Calculated properties

Crystal & Space group & System & Theory & Result \\
\hline
TiVZn$_6$ & Fm$\bar{3}$m & double counting: fixed, bands: r2scan, kelvin: 600 & r2SCAN+DMFT at 600 K with a fixed double counting, paramagnetic & paramagnetic DMFT band gap 0.0 eV; mass enhancement m*/m from DFT+DMFT 1.47; coefficient of the T-linear electronic heat capacity per formula unit in DMFT 20.3 mJ/(mol K²); largest screened local moment along one axis from paramagnetic DMFT 0.59 μ_B; largest instantaneous local magnetic moment along one axis from DMFT 2.14 μ_B \\
Ca$_2$PtSi$_2$ & C2/m & u: 0.5, j: 0.1, double counting: fixed, bands: r2scan, kelvin: 600 & r2SCAN+DMFT at 600 K with U = 0.5 eV, J = 0.1 eV and a fixed double counting, paramagnetic & paramagnetic DMFT band gap 0.0 eV; mass enhancement m*/m from DFT+DMFT 1.00; coefficient of the T-linear electronic heat capacity per formula unit in DMFT 3.8 mJ/(mol K²); largest screened local moment along one axis from paramagnetic DMFT 0.01 μ_B; largest instantaneous local magnetic moment along one axis from DMFT 0.84 μ_B \\
TiNbAs & Pnma & - & PBEsol+DMFT at 600 K with a fixed double counting, paramagnetic & paramagnetic DMFT band gap 0.0 eV; mass enhancement m*/m from DFT+DMFT 1.20; coefficient of the T-linear electronic heat capacity per formula unit in DMFT 5.1 mJ/(mol K²); largest instantaneous local magnetic moment along one axis from DMFT 1.71 μ_B; largest screened local moment along one axis from paramagnetic DMFT 0.10 μ_B \\
Fe$_8$Ir & I4/mmm & double counting: fixed, kelvin: 600 & r2SCAN+DMFT at 600 K with a fixed double counting, paramagnetic & paramagnetic DMFT band gap 0.0 eV \\
BaNiN & Pnma & double counting: fixed, bands: pbesol, kelvin: 600 & PBEsol+DMFT at 600 K with a fixed double counting, paramagnetic & paramagnetic DMFT band gap 0.0 eV; mass enhancement m*/m from DFT+DMFT 1.70; coefficient of the T-linear electronic heat capacity per formula unit in DMFT 8.5 mJ/(mol K²); largest screened local moment along one axis from paramagnetic DMFT 0.26 μ_B; largest instantaneous local magnetic moment along one axis from DMFT 1.09 μ_B \\
MnPd7 & Fm-3m & double counting: fixed, bands: r2scan, kelvin: 600 & r2SCAN+DMFT at 600 K with a fixed double counting, paramagnetic & paramagnetic DMFT band gap 0.0 eV; largest screened local moment along one axis from paramagnetic DMFT 4.24 μ_B; largest instantaneous local magnetic moment along one axis from DMFT 4.31 μ_B \\
TiMnGe & P$\bar{6}$2m & double counting: fixed, bands: pbesol, kelvin: 600 & PBEsol+DMFT at 600 K with a fixed double counting, paramagnetic & paramagnetic DMFT band gap 0.0 eV; long-lived local magnetic moment (DMFT) 2.12 μ_B; instantaneous on-site magnetic moment m$_{inst}$ (DMFT) 2.78 μ_B \\
PdPt$_2$Zn$_8$ & Immm & - & PBEsol+DMFT at 600 K with a fixed double counting, paramagnetic & paramagnetic DMFT band gap 0.0 eV; mass enhancement m*/m from DFT+DMFT 1.00; coefficient of the T-linear electronic heat capacity per formula unit in DMFT 7.3 mJ/(mol K²); largest instantaneous local magnetic moment along one axis from DMFT 0.50 μ_B; largest screened local moment along one axis from paramagnetic DMFT 0.01 μ_B \\